Calculated properties

Task: estimate the GGA-PBEsol result for Se_O in tetragonal Bi2O2Te (space group I4/mmm, tetragonal) (substituted fraction x = 1/10).
Answer: substitution energy E_sub 3.2 eV

Q: What does HSE06 hybrid DFT give for vanadium incorporated on the Cd sublattice in cubic CdS (space group F-43m, cubic) (substituted fraction x = 1/16) (remark: doubtful: it includes the strain energy of another functional's geometry)?
A: The substitution energy E_sub is -0.1 eV.